First-principles data

orthorhombic Sc₂HfS₅ [Cmcm, no. 63] | r2SCAN + SOC | intrinsic conductivity normalised by the relaxation time τ at 900 K 0.00017 ×10¹⁸ per Ω m s
monoclinic Cu₂CdGeSeS₃ [Cm, no. 8] | HSE06 + SOC | intrinsic conductivity per unit relaxation time (σ/τ) along the best-conducting principal axis at T = 900 K 0.0012 ×10¹⁸ per Ω m s | undoped σ/τ along the second-best conducting axis at 900 K 0.0011 ×10¹⁸ per Ω m s | σ/τ (no doping, third principal direction, T = 900 K) 0.0010 ×10¹⁸ per Ω m s